DFT results

Crystal; Symmetry; Functional; Froehlich coupling parameter of the electron polaron; Electron polaron stabilization energy [meV]; Polaron mass for electrons [m₀]; Effective LO phonon energy ħω_LO [meV]
CuMgRhF6; P42nm, no. 102; r2SCAN; 1.51; 61; 4.0; 39